Computed values

## MnPdPtSc (Pmmm, #47)
DFT-r2SCAN results
Mn–Pt nearest-neighbor distance: 2.77 Å
Sc–Pd nearest-neighbor distance: 2.77 Å

## EuH6N3Rb (C2/c, #15)
DFT-r2SCAN results
N–H nearest-neighbor distance: 1.02 Å
Eu–N nearest-neighbor distance: 2.59 Å
Rb–N nearest-neighbor distance: 3.06 Å

## Ag2Br9K3Pu (C2/m, #12)
r²SCAN+U results
Ag–Br nearest-neighbor distance: 2.67 Å
Pu–Br nearest-neighbor distance: 2.80 Å
K–Br nearest-neighbor distance: 3.37 Å

## Fe4PdPt3 (Pmmm)
DFT-r2SCAN results
Fe–Pt nearest-neighbor distance: 2.67 Å
Fe–Pd nearest-neighbor distance: 2.68 Å

## Co2CrTi3 (Cmmm, #65)
DFT-r2SCAN results
Ti–Co nearest-neighbor distance: 2.60 Å
Ti–Cr nearest-neighbor distance: 2.60 Å

## KFeAsF6 (C2)
r²SCAN+U results
As–F nearest-neighbor distance: 1.82 Å
Fe–F nearest-neighbor distance: 1.92 Å
K–F nearest-neighbor distance: 2.59 Å

## AlH3K (Imm2, #44)
DFT-r2SCAN results
Al–H nearest-neighbor distance: 1.64 Å
K–H nearest-neighbor distance: 2.64 Å

## Co2Ni6Pt (C2/m)
DFT-r2SCAN results
Co–Ni nearest-neighbor distance: 2.43 Å
minimum Ni–Ni interatomic distance: 2.44 Å
Ni–Pt nearest-neighbor distance: 2.52 Å

## AsCuPtSe2 (Cmc21, #36)
DFT-r2SCAN results
Cu–Se nearest-neighbor distance: 2.36 Å
As–Se nearest-neighbor distance: 2.43 Å
Pt–As nearest-neighbor distance: 2.49 Å

## CdH9K3Mg2 (P-3m1, #164)
DFT-r2SCAN results
Mg–H nearest-neighbor distance: 1.99 Å
Cd–H nearest-neighbor distance: 2.05 Å
K–H nearest-neighbor distance: 2.84 Å

## Br5NaNp (C2/c, #15)
r²SCAN+rVV10 results
Np–Br nearest-neighbor distance: 2.71 Å
Na–Br nearest-neighbor distance: 2.90 Å

## NpO8PuSc2 (Cmmm, #65)
DFT-r2SCAN results
Np–O nearest-neighbor distance: 2.03 Å
Sc–O nearest-neighbor distance: 2.10 Å
Pu–O nearest-neighbor distance: 2.13 Å

## As2Ca6Pt (P-62m, #189)
r²SCAN+rVV10 results
Ca–As nearest-neighbor distance: 2.98 Å
Ca–Pt nearest-neighbor distance: 2.98 Å

## LiPdZr (P4/nmm, #129)
DFT-r2SCAN results
minimum Li–Li interatomic distance: 2.73 Å
Zr–Pd nearest-neighbor distance: 2.79 Å

## In2La6Zn (P-62m, #189)
DFT-r2SCAN results
La–Zn nearest-neighbor distance: 3.13 Å
La–In nearest-neighbor distance: 3.45 Å

## GaGe2Ir (Cmcm, #63)
DFT-r2SCAN results
minimum Ge–Ge interatomic distance: 2.49 Å
Ir–Ga nearest-neighbor distance: 2.51 Å

## Cl12Se2Zr (Fdd2, #43)
r²SCAN+rVV10 results
Se–Cl nearest-neighbor distance: 2.18 Å
Zr–Cl nearest-neighbor distance: 2.47 Å

## Ru3ScSn2 (P-3m1, #164)
DFT-r2SCAN results
Ru–Sn nearest-neighbor distance: 2.68 Å
Sc–Ru nearest-neighbor distance: 2.74 Å

## Cu2GeSe4 (I-42m)
DFT-r2SCAN results
Cu–Se nearest-neighbor distance: 2.36 Å
Ge–Se nearest-neighbor distance: 2.39 Å

## B2Co5Zr (Immm, #71)
DFT-r2SCAN results
Co–B nearest-neighbor distance: 2.08 Å
Zr–B nearest-neighbor distance: 2.62 Å

## B4CaRh6Y (Pmmm, #47)
DFT-r2SCAN results
Rh–B nearest-neighbor distance: 2.16 Å
minimum Ca–Ca interatomic distance: 2.94 Å
minimum Y–Y interatomic distance: 2.94 Å

## AcF6Ga (R-3m, #166)
DFT-r2SCAN results
Ga–F nearest-neighbor distance: 1.88 Å
Ac–F nearest-neighbor distance: 2.65 Å

## NdCuMgSe3 (P21/m)
DFT-r2SCAN results
Cu–Se nearest-neighbor distance: 2.46 Å
Mg–Se nearest-neighbor distance: 2.66 Å
Nd–Se nearest-neighbor distance: 2.97 Å

## Au3Ba2In4Sn (P-4m2, #115)
DFT-r2SCAN results
Au–In nearest-neighbor distance: 2.74 Å
In–Sn nearest-neighbor distance: 2.91 Å
Ba–In nearest-neighbor distance: 3.65 Å

## Ga2Pd5 (Pnma, #62)
DFT-r2SCAN results
Pd–Ga nearest-neighbor distance: 2.52 Å

## Al9Ca2Ir3 (Cmcm, #63)
DFT-r2SCAN results
Ir–Al nearest-neighbor distance: 2.55 Å
Ca–Al nearest-neighbor distance: 3.06 Å

## angelellite (As2Fe4O11)
r²SCAN+U results
As–O nearest-neighbor distance: 1.67 Å
Fe–O nearest-neighbor distance: 1.79 Å

## HO2Tb (P21/m, #11)
DFT-r2SCAN results
O–H nearest-neighbor distance: 0.96 Å
Tb–O nearest-neighbor distance: 2.28 Å

## Cl6GeK2Pb (R3, #146)
r²SCAN+rVV10 results
Ge–Cl nearest-neighbor distance: 2.47 Å
Pb–Cl nearest-neighbor distance: 2.73 Å
K–Cl nearest-neighbor distance: 3.08 Å

## Rh3IrSn4 (Pm)
DFT-r2SCAN results
Rh–Sn nearest-neighbor distance: 2.65 Å
Ir–Sn nearest-neighbor distance: 2.67 Å

## Rh2Sn3Ti3 (P-62m, #189)
DFT-r2SCAN results
Ti–Rh nearest-neighbor distance: 2.75 Å
Rh–Sn nearest-neighbor distance: 2.78 Å

## AgCl6KNi (P312, #149)
r²SCAN+U+rVV10 results
Ni–Cl nearest-neighbor distance: 2.40 Å
Ag–Cl nearest-neighbor distance: 2.50 Å
K–Cl nearest-neighbor distance: 3.07 Å